At the r2SCAN level, NbIr4ZnB4 (space group P1) shows a total spin moment of 0.00 μB/formula unit.
According to r²SCAN0, perovskite cesium calcium chloride has a total spin moment of 0.00 μB/formula unit.
At the SCAN level, AgFeOTe (space group #160) (remark: not the ground state) shows a magnetic moment per formula unit of 4.10 μB.
At the r2SCAN level, Li₂MgSnS₄ (lithium magnesium tin sulfide) (space group #14) shows a net moment per formula unit of 0.00 μB.
According to PBE, Cs3Na2SiAs3 (space group C2/m) has a total magnetic moment per formula unit of 0.00 μB.
At the r2SCAN level, TlTaS2 (space group P63/mmc) shows a magnetic moment of 0.00 μB per formula unit.
At the PBE level, Ti2Sn (space group I4/mmm) shows a total magnetization of 0.00 μB per formula unit.
At the r²SCAN+rVV10 level, Mn₂Au₄Pd₃ intermetallic (space group #12) (remark: not the ground state) shows a net moment of 9.02 μB/formula unit.
At the PBE level, LaCeCu2Sn2 (space group P-3m1) (remark: another spin order may be lower) shows a total spin moment of 0.89 μB/formula unit.
At the r²SCAN+U level, iron(II) oxide (space group #150) shows a magnetic moment of 0.00 μB/formula unit.
At the PBE+U level, Fe₄Co₅Zn₃O₁₆ (iron cobalt zinc oxide) (space group #115) (remark: another spin order may be lower) shows a net moment of 17.00 μB/formula unit.
At the r²SCAN+U level, LiMnGe₂O₆ (space group #15) shows a magnetic moment of 0.00 μB/formula unit.
At the rVV10 level, Ru₂CoNi₂ intermetallic (space group #12) (remark: another spin order may be lower) shows a total spin moment of 2.59 μB per formula unit.
At the r²SCAN+rVV10 level, NaBa₂Pt intermetallic (space group #156) shows a total spin moment of 0.00 μB/formula unit.
At the r2SCAN level, Rh₈FeCo intermetallic (space group #65) (remark: another spin order may be lower) shows a total spin moment of 6.47 μB/formula unit.
At the r²SCAN+rVV10 level, Ba₂CuN₂ (barium copper nitride) (space group #139) shows a total magnetic moment per formula unit of 1.0 μB.